SnO₂ (stannic oxide) in #62, (001) surface, slab thickness = 11.3 Å | HISS | calculated E_g^dir 4.208 eV [measured: bulk SnO2 (P42/mnm): band gap 3.6 eV (bulk)]
Cu2CdSiTe2S2 in C2, electrons | HSE06+SOC | S at carrier concentration 1e+18 cm⁻³ and T = 900 K -458 μV K⁻¹ | S at carrier concentration 1e+19 cm⁻³ and T = 900 K -273 μV K⁻¹ | S at carrier concentration 1e+20 cm⁻³ and T = 900 K -153 μV K⁻¹
RbVO3 in Pbcm, electrons | HSE06+SOC (remark: The electrons are so heavy that they may hop rather than move in bands, which the calculation assumes) | maximum PF/τ at 300 K 12 ×10¹⁰ W/(m K² s) | maximum PF/τ at 600 K 19 ×10¹⁰ W/(m K² s) | maximum PF/τ at 900 K 20 ×10¹⁰ W/(m K² s)
Sr₂LaAl₉ in #166 | r2SCAN | EFG tensor eigenvalue V_zz for Sr -1.08 ×10²¹ V/m² | EFG asymmetry parameter η at the Sr site 0.00 | absolute value of eQV_zz/h at the strontium nucleus 7.94 MHz | highest pure quadrupole resonance frequency of strontium 1.32 MHz | EFG tensor eigenvalue V_zz for La 4.69 ×10²¹ V/m² | EFG asymmetry parameter η at the La site 0.00
La2Hf in Immm | r2SCAN | V/N 30.4 A^3/atom
TaNb5Rh2 in P-4m2 | r2SCAN | optical reflectivity R at 450 nm 65 % | optical reflectivity R at 550 nm 67 % | optical reflectivity R at 633 nm 65 % | optical reflectivity R at 650 nm 66 %
MgFeInO4 in Imma | r²SCAN+U | rigidity modulus 74.6 GPa | Young's modulus E 195 GPa | negative ratio of transverse to axial strain 0.31 | density ρ 5.32 g/cm^3 | bulk modulus B 168 GPa | universal anisotropic index 0.15
amorphous SiB₀.₃₅₄C₀.₅N₀.₂₂₉ (mass density 2.307 g cm⁻³) | r²SCAN+rVV10 (remark: a learned potential made the glass) | specific heat capacity in the harmonic approximation at 100 K 0.227 J/g·K | specific heat capacity in the harmonic approximation at 150 K 0.405 J/g·K | specific heat capacity in the harmonic approximation at 200 K 0.559 J/g·K | specific heat capacity in the harmonic approximation at 250 K 0.686 J/g·K | specific heat capacity in the harmonic approximation at 300 K 0.788 J/g·K | specific heat capacity in the harmonic approximation at 400 K 0.933 J/g·K
InAlSnF₆ in #8 | r²SCAN and r²SCAN+rVV10 | ε_∞ 3.08 | phonon contribution to the static permittivity 15.0 | refr. index 1.75 | optical anisotropy Δn 0.072 | sub-bandgap reflectance 0.075 | electronic polarizability 13.2 Å³ per formula unit
Cu₄Au₄Sn in #87 | r2SCAN | first-neighbor distance r(Cu–Cu) 2.36 Å | shortest Cu–Au bond length 2.60 Å | shortest Cu–Sn bond length 2.92 Å
Rb3Mg2SnBr9 in P-3m1 | r²SCAN+rVV10 | E above hull 44 meV per atom | cohesive energy 3.16 eV per atom | density ρ 3.90 g/cm^3 | ΔE_f with SOC -1.628 eV per atom
amorphous La2Hf2O7, C on O's site, mean over sites | HSE06 (remark: this method missed its lab check; a learned potential made the glass) | vertical transition level (-2 → -1) relative to the valence band maximum 2.42 eV | unrelaxed charge transition level, energy below E_CBM, -2 → -1 in the -2 geometry 2.91 eV
cubic lithium chloride (100)/orthorhombic cesium lead bromide (010) interface | r²SCAN+rVV10 | separation work 0.299 J/m2 | shortest film–substrate distance 2.74 Å | dipole potential step across the interface -0.162 eV
Ho3SbO3 in C2/m | r2SCAN (remark: 4f levels left out) | slope of E_g versus pressure 10.6 meV/GPa | calculated change in band gap per unit volumetric strain -1.18 eV | calculated V(∂E_g^dir/∂V) -1.67 eV | bulk modulus B 111 GPa
La2IrCu3Ga4 in P-4m2 | r2SCAN | ρ × λ (worst axis) 31.2 ×10⁻¹⁶ Ω m²
Ca3LaIr in P4/mmm | PBEsol | V/N 35.3 A^3/atom
InGaSe₂ in #84 | LDA | formation energy -0.27 eV per atom
AgMg₂AlSe₄ in #121 | HSE06 | calculated E_gap 2.91 eV
zinc-blende beryllia | QSGW with the vertex | vertex-corrected QSGW band gap 10.79 eV | minimum direct band gap from QSGW with vertex corrections 11.56 eV [measured: BeO (P63mc): band gap 10.6 eV, band gap 10.5 eV (300 K, average over anisotropy)]
RbBS3 in P21/c, O on S's site, site 4e at 0.06 0.7 0.87, in the growth that favours it most | r²SCAN with HSE06 band edges (remark: further charges may be stable) | defect formation enthalpy with the Fermi energy at midgap 0.68 eV
BaSr₂(BO₃)₂ in #12 | r2SCAN | EFG tensor eigenvalue V_zz for Ba -26.3 ×10²¹ V/m² | EFG asymmetry parameter η at the Ba site 0.46 | absolute value of eQV_zz/h at the barium nucleus 150 MHz | highest pure quadrupole resonance frequency of barium 77.6 MHz | EFG tensor eigenvalue V_zz for Sr 6.28 ×10²¹ V/m² | EFG asymmetry parameter η at the Sr site 0.02
Sn₈Ge₂S₉Se in #1, neutral Se-on-S antisite (site 2 of 9), supercell of 40 atoms | HSE06 (remark: doubtful: the k-points may have missed a band edge, or a crossing of bands) | calculated HOMO-LUMO gap 0.191 eV
SnSe₃ in #11, holes | HSE06+SOC | S at carrier concentration 1e+18 cm⁻³ and T = 900 K 21 μV K⁻¹ | S at carrier concentration 1e+19 cm⁻³ and T = 900 K 22 μV K⁻¹ | S at carrier concentration 1e+20 cm⁻³ and T = 900 K 28 μV K⁻¹ | S at carrier concentration 1e+21 cm⁻³ and T = 900 K 37 μV K⁻¹
Ba₂Pt₈P in #38 | r2SCAN | rigidity modulus 55.7 GPa | Young's modulus E 148 GPa | negative ratio of transverse to axial strain 0.33 | density ρ 14.5 g/cm^3 | bulk modulus B 142 GPa | universal anisotropic index 0.17
AuSn₅Ge in #156 | r2SCAN | V/N 29.7 A^3/atom
GeSiO₄ in #109, uniaxial strain ε = -1% along [110] | PET-OMat-S+D3(BJ) (machine-learned potential) | strain energy 0.517 meV per atom | uniaxial stress (tension positive) -2.076 GPa
Hf₂N₂S in #164 | r2SCAN | average energy of the polar longitudinal-optic modes 60 meV
wurtzite beryllium sulphide | r2SCAN | V/N 14.5 A^3/atom
indium deposited on F-terminated diamond(111) | r2SCAN | interfacial energy per unit area (γ_int) -5.40 J/m2
La₂Pd₆SnGe in #12 | SOGGA (remark: doubtful: it relaxed to a cell whose proportions differ from the given one's by over 8%) | formation energy -0.68 eV per atom
CaCuMg14O16 in P4/mmm | r2SCAN | effective valence band density of states (300 K) 2.7e+20 per cm³ | VB1–VB2 splitting in the spin channel of the VBM 1.47 eV | energy distance to the opposite-spin VBM 0.42 eV
YMgIn in P-62m | r2SCAN | √⟨u_c²⟩ of Y at 298 K 0.087 Å | u_rms of Y perpendicular to c at 298 K 0.094 Å | √⟨u_c²⟩ of Mg at 298 K 0.107 Å | u_rms of Mg perpendicular to c at 298 K 0.100 Å | √⟨u_c²⟩ of In at 298 K 0.083 Å | u_rms of In perpendicular to c at 298 K 0.094 Å